Calculated properties

In3 Ti4 Zr1 (P4/mmm) / r²SCAN (remark: metallic, and in good metals electrons carry most of the heat) / K/G 2.17 / longitudinal wave velocity 4.86 km/s / shear wave velocity 2.60 km/s / average sound velocity 2.90 km/s / Debye temperature θD 320 K / minimum lattice thermal conductivity 0.77 W/m·K
Ba3 Lu2 O5 Se1 (P4/mmm) / r²SCAN / K/G 2.15 / longitudinal wave velocity 4.25 km/s / shear wave velocity 2.28 km/s / average sound velocity 2.54 km/s / Debye temperature θD 281 K / minimum lattice thermal conductivity 0.67 W/m·K
B1 Na2 O5 U1 (Cmcm) / r²SCAN+U / K/G 1.68 / longitudinal wave velocity 5.03 km/s / shear wave velocity 2.90 km/s / average sound velocity 3.22 km/s / Debye temperature θD 410 K / minimum lattice thermal conductivity 1.1 W/m·K
ordered Hf0.5Zr1.5Ni (Fmm2) / r²SCAN (remark: metallic, and in good metals electrons carry most of the heat) / K/G 5.08 / longitudinal wave velocity 4.31 km/s / shear wave velocity 1.70 km/s / average sound velocity 1.93 km/s / Debye temperature θD 218 K / minimum lattice thermal conductivity 0.62 W/m·K
ScPdAs (Pnma) / r²SCAN (remark: metallic, and in good metals electrons carry most of the heat) / K/G 2.18 / longitudinal wave velocity 5.37 km/s / shear wave velocity 2.86 km/s / average sound velocity 3.20 km/s / Debye temperature θD 370 K / minimum lattice thermal conductivity 0.93 W/m·K
Ca2Pd7GaP3 (I-4m2) / r²SCAN (remark: metallic, and in good metals electrons carry most of the heat) / K/G 3.67 / longitudinal wave velocity 4.84 km/s / shear wave velocity 2.16 km/s / average sound velocity 2.44 km/s / Debye temperature θD 284 K / minimum lattice thermal conductivity 0.78 W/m·K
Al3 Mg3 Pt1 Sn2 (P-62m) / r²SCAN (remark: metallic, and in good metals electrons carry most of the heat) / K/G 1.98 / longitudinal wave velocity 4.71 km/s / shear wave velocity 2.59 km/s / average sound velocity 2.88 km/s / Debye temperature θD 317 K / minimum lattice thermal conductivity 0.75 W/m·K
Lu4 O12 Zr3 (P-1) / r²SCAN / K/G 2.27 / longitudinal wave velocity 5.98 km/s / shear wave velocity 3.15 km/s / average sound velocity 3.52 km/s / Debye temperature θD 450 K / minimum lattice thermal conductivity 1.3 W/m·K
Mg2ScCr3S8 (R-3m) / r²SCAN / K/G 2.56 / longitudinal wave velocity 6.42 km/s / shear wave velocity 3.26 km/s / average sound velocity 3.65 km/s / Debye temperature θD 404 K / minimum lattice thermal conductivity 0.99 W/m·K
Br3 Cs1 Yb1 (Pm-3m) / r²SCAN+rVV10 / K/G 1.74 / longitudinal wave velocity 2.99 km/s / shear wave velocity 1.71 km/s / average sound velocity 1.90 km/s / Debye temperature θD 171 K / minimum lattice thermal conductivity 0.33 W/m·K
UFeGa5 (P4/mmm) / r²SCAN (remark: metallic, and in good metals electrons carry most of the heat) / K/G 1.44 / longitudinal wave velocity 4.58 km/s / shear wave velocity 2.75 km/s / average sound velocity 3.04 km/s / Debye temperature θD 348 K / minimum lattice thermal conductivity 0.83 W/m·K
Co4 Ga5 V1 (P4/mmm) / r²SCAN (remark: metallic, and in good metals electrons carry most of the heat) / K/G 1.76 / longitudinal wave velocity 5.67 km/s / shear wave velocity 3.22 km/s / average sound velocity 3.58 km/s / Debye temperature θD 463 K / minimum lattice thermal conductivity 1.3 W/m·K